According to HSE06, Ba4SrAu2S7O in Cm (ε_biax = -1.5% in the (100) plane) has a lowest zone-centre optic mode frequency (negative when imaginary) of 28.14 cm^-1.

At the HSE06 level, Rb2NaP in P63/mmc shows a heat of formation of -0.2 eV/atom.

At the r2SCAN level, Y3PdAl2 in P4/mmm shows an interband contribution to ε2 at 0.5 eV of 32, an interband contribution to ε2 at 0.75 eV of 34, an interband contribution to ε2 at 1 eV of 40, an interband contribution to ε2 at 1.25 eV of 25, an interband contribution to ε2 at 1.5 eV of 25 and an interband contribution to ε2 at 2 eV of 24.

According to PET-MAD, harmonic, on a structure that the potential relaxed and DFT didn't, Zr2PtSb4 in P21/m has a frequency of the softest zone-centre optic mode with a machine-learning interatomic potential (negative when imaginary) of 39 cm^-1, a highest Γ-point phonon frequency without LO-TO splitting (machine-learning potential) of 224 cm^-1, a lowest vibrational wavenumber among modes that double the unit cell (machine-learned force field, negative when imaginary) of 20 cm^-1, a MLIP minimum phonon frequency ω_min (negative if imaginary, otherwise 0) of 0 cm^-1, a highest phonon frequency from a machine-learned interatomic potential of 224 cm^-1 and an average phonon frequency from a machine-learning interatomic potential of 128 cm^-1.

At the r2SCAN level, Ti2Ta2Rh in I4/mmm shows a real dielectric function ε1(633 nm) of -6.7 and an imaginary part of the dielectric function at 633 nm of 20.

At the SevenNet-l3i5 (machine-learned potential) level, Sc2AsSb in Imma shows an arithmetic mean of the Voigt and Reuss shear moduli of 30.37 GPa, a VRH Young's modulus of 79.70 GPa, a highest Gamma-point phonon wavenumber of the calculated cell of 223.1 cm^-1, an energy relative to the P4/mmm ordering of -24.43 meV atom⁻¹, a Poisson's ratio (Hill) of 0.312 and a longitudinal acoustic velocity (polycrystalline average) of 4.640 km/s.

At the HSE06 level, Ga on Si's site next to interstitial Ni in diamond cubic Si in Fd-3m shows a (0/1-) CTL above the VBM of 0.64 eV and a (0/1-) CTL below the CBM of 0.51 eV.

According to r²SCAN with hybrid band edges, gallium nitride covered by a-La0.6Ta0.4O1.38N0.35 (remark: a learned potential made the glass; this method failed a lab check: barrier for electrons) has a CBM of the insulator relative to the semiconductor of 1.425 eV.